In experiments on AlSb (F-43m), a = 6.136 Å (zincblende, 298 K) and the density is 4.26 g/cm³ (cubic, 298 K). DFT-PBEsol gives AlSb (F-43m) a unit-cell parameter a of 6.168 Å, a ρ of 4.210 g/cm3, a mean NN distance of 2.671 Å, a minimum first-shell distance around Sb of 2.671 Å and a d_max from Sb to its first coordination shell of 2.671 Å.
Experiment gives La2O3 (hexagonal, P-3m1) at ambient pressure a = 3.937, c = 6.13 Å and a density of 6.565 g/cm³. DFT-PBEsol gives hexagonal La2O3 (P-3m1, no. 164) (at 4 GPa) a unit-cell parameter a of 3.889 Å, a unit-cell parameter c of 5.918 Å, a ρ of 6.980 g/cm3, a mean NN distance of 2.402 Å, a minimum first-shell distance around La of 2.337 Å and a d_max from La to its first coordination shell of 2.665 Å.